Calculated properties

compound  space group  theory  remark  result
Hg₂PoTe  P2/m, monoclinic  r2SCAN+rVV10  -  unit cell volume (8 atoms) 274.6 Å³; volume per atom 34.33 Å³
Re₂Os₅B₄  R3̄m, rhombohedral  r2SCAN  -  cell volume (hexagonal axes, Z = 3) 377.5 Å³; volume per atom 11.44 Å³
MgCoC  P4/nmm, tetragonal  r2SCAN  -  unit cell volume 73.32 Å³; number of formula units Z 2; volume per atom 12.22 Å³
aluminum monotelluride  R3m, rhombohedral  LDA  -  volume of the unit cell (hexagonal axes, 12 atoms) 354.5 Å³
CsErZnTe3  Cmcm  HSE06+D3  -  cell volume 799.0 Å³; number of atoms in the cell 24
PbAl₂ZrO₆  P4/mmm, tetragonal  SevenNet-0+D3(BJ) (machine-learned potential)  -  unit cell volume 103.2 Å³; number of formula units Z 1; volume per atom 10.32 Å³
TaNbC₂  P6̄m2, hexagonal  r2SCAN  -  unit cell volume 52.38 Å³; number of atoms in the cell 4
SrCo₃V₄O₁₂  Im3̄, cubic  r2SCAN  -  conventional cell volume 398.1 Å³; number of atoms in the cell 40
NaScTi₂O₆  Pmn2₁, orthorhombic  HSE06  -  conventional cell volume 206.4 Å³; number of atoms in the cell 20
PtSe  Fm3̄m, cubic  LAK  -  cell volume V (8 atoms) 151.6 Å³
In₂PAs  P4̄m2, tetragonal  PBEsol  -  unit cell volume 107.1 Å³; number of atoms in the cell 4
Mn₂CoSi₃  P2₁2₁2₁, orthorhombic  r2SCAN  -  cell volume V 272.4 Å³; number of atoms in the cell 24
Ca₃AsIBr₂  P4/mmm, tetragonal  SevenNet-0 (machine-learned potential)  -  unit cell volume 223.4 Å³; number of atoms in the cell 7; volume per atom 31.92 Å³
Ge₃Sn₈C  P3m1, trigonal  MACE-MPA-0 (machine-learned potential)  -  unit cell volume (12 atoms) 347.4 Å³
SrFe₂PN  Cmcm, orthorhombic  r2SCAN  -  unit cell volume 289.8 Å³; number of atoms in the cell 20; volume per atom 14.49 Å³
Si₃Ge  P4̄m2, tetragonal  MACE-MPA-0 (machine-learned potential)  -  cell volume V 84.27 Å³; number of formula units Z 1
Pb₅C₂Ge₂Sn  R3m, rhombohedral  PBEsol  -  unit cell volume (hexagonal axes, Z = 3) 744.6 Å³
Ba₂AlSiP  P2₁/m, monoclinic  MACE-MPA-0 (machine-learned potential)  -  volume of the conventional unit cell 326.5 Å³; number of atoms in the cell 10; volume per atom 32.65 Å³
khatyrkite (Al₂Cu)  -  EAM (force field)  -  conventional cell volume 176.7 Å³; number of formula units Z 4
silicon monoselenide  Fm3̄m, cubic  LDA  -  cell volume (Z = 4) 153.3 Å³
Nb3AsP2  C2  r2SCAN  -  unit-cell volume (24 atoms) 395.1 Å³
Ag2HgSiS2Se2  C2  vdW-DF2  -  cell volume V (16 atoms) 432.5 Å³
Li₂VO₃  Fddd, orthorhombic  r2SCAN+U  -  unit cell volume (Z = 16) 817.0 Å³
n = 2 Ruddlesden–Popper Sr₃Ti₂O₇  -  r2SCAN+rVV10  -  unit cell volume (24 atoms) 307.2 Å³
BaMgF₂  R3̄m, rhombohedral  LDA  -  cell volume (hexagonal axes) 265.1 Å³; number of atoms in the cell 12; volume per atom 22.09 Å³
RuAl₃  P4₂/mnm, tetragonal  r2SCAN  -  unit-cell volume (Z = 4) 276.2 Å³
LaNiCuSi₂  I4̄m2, tetragonal  PBEsol  -  cell volume V (Z = 2) 162.0 Å³
VO2  P21/c  PBE  -  cell volume V 113.3 Å³; number of formula units Z 4
NaLiTaNbS6  R3  MACE-MPA-0 (machine-learned potential)  -  unit cell volume (hexagonal axes) 633.7 Å³; number of formula units Z 3
Lu4PO4Cl  C2/m  PBE  doubtful  unit cell volume 337.1 Å³; number of atoms in the cell 20; volume per atom 16.85 Å³
PtBr₂F₂  Cmmm, orthorhombic  rev-vdW-DF2  -  unit cell volume (10 atoms) 191.9 Å³
TaGe  P2₁3, cubic  LDA  -  unit cell volume 128.6 Å³; number of atoms in the cell 8